First-principles data

Formula	Symmetry	Theory	Result
ZnHgCdTe3	P3m1	DFT (PBEsol)	unit cell volume 193.2 Å³; number of atoms in the cell 6
Sb2TeSe2	R3m	r²SCAN+rVV10	unit cell volume (hexagonal axes, 15 atoms) 436.8 Å³
SnPdAuIn	P3m1	DFT-LDA	unit cell volume 80.76 Å³; number of formula units Z 1
BeNi3Ti2	P6_3/mmc	r2SCAN meta-GGA	unit cell volume (Z = 2) 141.7 Å³